Simulation summary

Q: What does PET-MAD-S 1.6 (machine-learned potential) give for TaW2 (space group C2/m)?
A: The conventional cell volume is 198.7 Å³ and the number of formula units Z is 4.

Task: estimate the PBEsol result for Zn2CdMg3Te6 (space group Cm).
Answer: cell volume (Z = 2) 759.9 Å³

Q: What does LDA give for cubic Laves phase W2Zr?
A: The unit cell volume (Z = 8) is 425.1 Å³.

Q: What does r2SCAN give for NiAgZn2 (space group P4/mmm)?
A: The unit cell volume (Z = 1) is 54.28 Å³ and the volume per atom is 13.57 Å³.

Q: What does LDA give for AgK (space group P4/mmm)?
A: The cell volume (2 atoms) is 54.36 Å³ and the volume per atom is 27.18 Å³.

Q: What does PBEsol give for SnAg2P2 (space group P-3m1)?
A: The volume of the unit cell is 95.42 Å³, the number of atoms in the cell is 5 and the volume per atom is 19.08 Å³.

Task: estimate the HSE06 result for AlGeTe (space group R-3m).
Answer: unit cell volume (hexagonal axes) 538.4 Å³ and number of formula units Z 6

Task: estimate the r2SCAN result for silver(I) phosphide (space group Pmmn).
Answer: unit cell volume (Z = 2) 136.0 Å³

Task: estimate the MACE-MPA-0 (machine-learned potential) result for Zn5S4Se (space group I-4m2).
Answer: cell volume 417.5 Å³, number of formula units Z 2 and volume per atom 20.88 Å³

Task: estimate the r²SCAN+rVV10 result for AlNi3Y2Ge4 (space group P-4m2).
Answer: volume of the conventional unit cell 161.6 Å³ and number of atoms in the cell 10

Q: What does r²SCAN+rVV10 give for Cu2Sc3Mg3 (space group P-62m)?
A: The unit cell volume (Z = 1) is 160.0 Å³.

Q: What does r²SCAN+rVV10 give for PbSc2I2 (space group R-3m)?
A: The unit cell volume (hexagonal axes, 15 atoms) is 465.8 Å³.